## Au3TaSe4 [P-43m, #215]
r²SCAN+rVV10 results
bulk elastic modulus: 35 GPa

## BaLaMn2S5 [P4/mmm, #123]
r²SCAN results
single-crystal elastic constant C11: 112 GPa
single-crystal elastic constant C12: 81.1 GPa
single-crystal elastic constant C13: 27.6 GPa
single-crystal elastic constant C33: 86.4 GPa
single-crystal elastic constant C44: 17.9 GPa
single-crystal elastic constant C66: 47.0 GPa